Computed values

r²SCAN+D4 predicts that PtS2 (R-3m) has a ΔEf of -0.44 eV/atom. Experiment gives PtS2 (P-3m1) a formation enthalpy of -108.8 kJ/mol.